Simulation summary

r2SCAN gives monoclinic Al₂ZnSiO₆ [C2/c] a CV at 50 K of 25 J/(mol K), a CV at 100 K of 64 J/(mol K), a CV at 200 K of 125 J/(mol K), a CV at 298 K of 164 J/(mol K), a CV at 600 K of 217 J/(mol K) and a CV at 1000 K of 236 J/(mol K). r2SCAN predicts that orthorhombic Sc₄SiCBi [Cmcm] has an E_above_hull of 38 meV atom⁻¹, an atomization energy per atom of 5.16 eV atom⁻¹, a DOS at EF of 0.69 per eV per atom, a bare electronic specific heat coefficient γ of 11.41 mJ/(mol K²), a ρ_calc of 5.01 g/cc and a DFT+SOC formation energy of -0.767 eV atom⁻¹. r2SCAN predicts that alpha-LiNH₂ has a CV at 50 K of 5.2 J/(mol K), a CV at 100 K of 18.0 J/(mol K), a CV at 200 K of 42.4 J/(mol K), a CV at 298 K of 55.6 J/(mol K), a CV at 600 K of 72.0 J/(mol K) and a CV at 1000 K of 81.2 J/(mol K). PBEsol+DMFT predicts that a (0 0 1)-oriented surface of tetragonal AuNi [P4/nmm] (d_slab = 20.8 Å) has a Sommerfeld constant of 18.190 mJ/(mol K²). r2SCAN+rVV10 predicts that Si₀.₅₃Y₀.₂₄Zr₀.₂₃O₁.₁₄N₀.₄₉ glass (remark: a learned potential made the glass) has a S_vib(300 K) of 1.92 k_B per atom and an E_ZPE of 87.7 meV atom⁻¹. PBEsol+DMFT predicts that hexagonal Cr₃N [P6₃22] has a Sommerfeld constant of 12.584 mJ/(mol K²). r2SCAN+U predicts that tetragonal Fe₅SrBa₄O₁₅ [P4/mmm] has an E_above_hull of 39 meV atom⁻¹, a DOS at EF of 0.16 per eV per atom, a bare electronic specific heat coefficient γ of 9.2 mJ/(mol K²) and a ρ_calc of 6.28 g/cc. r2SCAN+rVV10 gives orthorhombic MnCs₂Se₃ [Cmcm] an E_above_hull of 66 meV atom⁻¹, an atomization energy per atom of 3.28 eV atom⁻¹, a DOS at EF of 0.09 per eV per atom, a bare electronic specific heat coefficient γ of 1.32 mJ/(mol K²) and a ρ_calc of 4.66 g/cc. r2SCAN+rVV10 gives Ta₂O₅/Lu₂O₃-doped ZrO₂ glass (12.2 mol% Ta₂O₅ and 4.1 mol% Lu₂O₃) (remark: a learned potential made the glass) a S_vib(300 K) of 2.32 k_B per atom and an E_ZPE of 68.7 meV atom⁻¹. PBEsol+DMFT predicts that tetragonal CoBaSi [P4/nmm] has a Sommerfeld constant of 6.225 mJ/(mol K²). PET-MAD, harmonic, at constant volume, on a structure that the potential relaxed and DFT didn't predicts that cubic HfC₂O₆ [Pa3̄] has a harmonic phonon heat capacity at 298 K calculated with a machine-learned potential of 137.7 J/(mol K). r2SCAN+rVV10, harmonic gives tetragonal Sc₅SiTe₄ [I4/m] a maximum phonon frequency (r2SCAN) of 381 cm⁻¹, a r2SCAN phonon entropy Sph(298 K) of 351 J/(mol K), a r²SCAN minimum phonon frequency (negative if imaginary, otherwise set to 0) of 0 cm⁻¹, a r2SCAN rms vibrational amplitude of Te per Cartesian direction at 0 K of 0.0375 angstrom, an average vibrational frequency of Te (r2SCAN) of 111 cm⁻¹ and a tellurium mean force constant ⟨F⟩ calculated with r2SCAN of 108 N/m. r2SCAN, harmonic predicts that triclinic AlGa₂AsSe₃ [P1] (element: Se) has a band-edge frequency ratio f_upper/f_lower of the first phononic bandgap calculated with r2SCAN (1 if no gap exists) of 1.1, a zero-point energy (ZPE) calculated with r2SCAN of 33.3 meV atom⁻¹, a r2SCAN phonon entropy Sph(298 K) of 234.5 J/(mol K), an average vibrational frequency of Se (r2SCAN) of 149 cm⁻¹ and a selenium mean force constant ⟨F⟩ calculated with r2SCAN of 126 N/m. r2SCAN gives orthorhombic Ru₆MgSi₅ [Immm] an E_above_hull of 0.0 meV atom⁻¹, an atomization energy per atom of 5.87 eV atom⁻¹, a DOS at EF of 0.21 per eV per atom, a bare electronic specific heat coefficient γ of 6.1 mJ/(mol K²) and a ρ_calc of 8.50 g/cc. r2SCAN predicts that orthorhombic GaAu₄Cu₃ [Cmmm] has an E_above_hull of 70 meV atom⁻¹, an atomization energy per atom of 3.55 eV atom⁻¹, a DOS at EF of 0.29 per eV per atom, a bare electronic specific heat coefficient γ of 5.52 mJ/(mol K²), a ρ_calc of 13.71 g/cc and a DFT+SOC formation energy of -0.030 eV atom⁻¹. r2SCAN+rVV10, harmonic gives tetragonal PbAu₂Ca₆Cs₂Sb₃ [P4mm] (element: Cs) a band-edge frequency ratio f_upper/f_lower of the first phononic bandgap calculated with r2SCAN (1 if no gap exists) of 1.1, a zero-point energy (ZPE) calculated with r2SCAN of 19.5 meV atom⁻¹, a r2SCAN phonon entropy Sph(298 K) of 665 J/(mol K), an average vibrational frequency of Cs (r2SCAN) of 50 cm⁻¹, a cesium mean force constant ⟨F⟩ calculated with r2SCAN of 21 N/m and a r2SCAN rms vibrational amplitude of Cs per Cartesian direction at 0 K of 0.0523 angstrom. PBEsol+DMFT gives GdPdAl [P-62m] a Sommerfeld constant of 5.133 mJ/(mol K²). PBEsol+DMFT gives NbSe2 [R-3m] a Sommerfeld constant of 5.199 mJ/(mol K²). When NbSe2 (P63/mmc) is measured, the Sommerfeld coefficient is 20.49 mJ/(mol K²). r2SCAN gives orthorhombic SnZnMgO₄ [Imma] a vib. entropy (50 K) of 5.6 J/(mol K), a vib. entropy (100 K) of 25.2 J/(mol K), a vib. entropy (200 K) of 74.9 J/(mol K), a vib. entropy (298 K) of 121.8 J/(mol K), a vib. entropy (600 K) of 226.8 J/(mol K) and a vib. entropy (1000 K) of 311.5 J/(mol K). r2SCAN gives orthorhombic SrB₂O₄ [Pbcn] a CV at 50 K of 21.0 J/(mol K), a CV at 100 K of 50.4 J/(mol K), a CV at 200 K of 83.3 J/(mol K), a CV at 298 K of 105.0 J/(mol K), a CV at 600 K of 142.8 J/(mol K) and a CV at 1000 K of 160.3 J/(mol K). r2SCAN predicts that BaAg2VS4 [I222] has a CV at 50 K of 82.4 J/(mol K), a CV at 100 K of 131.2 J/(mol K), a CV at 200 K of 172.0 J/(mol K), a CV at 298 K of 185.6 J/(mol K), a CV at 600 K of 196.0 J/(mol K) and a CV at 1000 K of 198.4 J/(mol K). r2SCAN predicts that orthorhombic NiCa [Pnma] has an E_above_hull of 44 meV atom⁻¹, an atomization energy per atom of 3.44 eV atom⁻¹, a DOS at EF of 0.38 per eV per atom, a bare electronic specific heat coefficient γ of 1.78 mJ/(mol K²) and a ρ_calc of 3.75 g/cc. r2SCAN gives rhombohedral InAgSe₂ [R3̄m] a CV at 50 K of 53.6 J/(mol K), a CV at 100 K of 82.4 J/(mol K), a CV at 200 K of 94.8 J/(mol K), a CV at 298 K of 97.6 J/(mol K), a CV at 600 K of 99.2 J/(mol K) and a CV at 1000 K of 99.6 J/(mol K). r2SCAN+U predicts that quadruple perovskite Mn₄Cu₃YO₁₂ has an E_above_hull of 11 meV atom⁻¹, a DOS at EF of 0.17 per eV per atom, a bare electronic specific heat coefficient γ of 8.0 mJ/(mol K²) and a ρ_calc of 6.01 g/cc.